formula  symmetry  theory  result
AlGeN3Sr  No. 4  r2SCAN  unit cell volume (12 atoms) 158.2 Å³
BCCoZr  No. 129  PBEsol  unit cell volume (8 atoms) 82.79 Å³
AuCuZr4  No. 65  r2SCAN+rVV10  unit cell volume 241.5 Å³; number of atoms in the cell 12
HfV3O8  P-4m2  MACE-MPA-0 (machine-learned potential)  unit cell volume (12 atoms) 119.4 Å³; volume per atom 9.946 Å³
vacancy-ordered double perovskite Cs2WCl6  Fm-3m  SevenNet-l3i5 (machine-learned potential)  unit cell volume (36 atoms) 1184 Å³
SrMg2AuGa  I4mm  PBEsol  unit cell volume 234.3 Å³; number of atoms in the cell 10
Ba2CaO6Se  No. 225  HSE06  unit cell volume 548.1 Å³; number of atoms in the cell 40; volume per atom 13.70 Å³
N4SiY2Zn  No. 121  HSE06  unit cell volume (Z = 2) 225.1 Å³; volume per atom 14.07 Å³